DFT results

At the r2SCAN level, the bismuth vanadium oxide Bi6VO12 (R-3, #148) shows a net magnetic moment of 0.00 μB/formula unit.